DFT results

Sn<sub>2</sub>Pu (#141) / r²SCAN / electronic density of states at the Fermi level N(E<sub>F</sub>) 0.95 per eV per atom
La3Zn7Ga4 (C2/m) / r²SCAN / ρλ along the worst axis 46.9 ×10⁻¹⁶ Ω m²
ordered Hf<sub>0.5</sub>Zr<sub>1.5</sub>C (#164) / r²SCAN / d ln M/d ln V -1.99 / K 124 GPa
Ti<sub>2</sub>K<sub>6</sub>O<sub>7</sub> (#14) / HSE06 / calculated bandgap energy 5.03 eV